Calculated properties

r2SCAN + spin-orbit coupling predicts that Cu2CdGeTe2Se2 [C2, No. 5] (remark: The undoped crystal's own electrons and holes change the coefficient by 10 μV/K or more up to 10¹⁸ per cm³ at 300 K, up to 10¹⁹ at 600 K and up to 10²⁰ at 900 K, and the second set's often at heavier doping and lower temperature too. Those values, of which some even have their sign reversed, hang on the gap, and on giving electrons and holes the same relaxation time. r2SCAN usually makes a gap too narrow. HSE06 gives these bands a gap of 0.69 eV) has a undoped Seebeck coefficient (300 K) of -188 μV/K, a undoped Seebeck coefficient (600 K) of -130 μV/K and a undoped Seebeck coefficient (900 K) of -95 μV/K.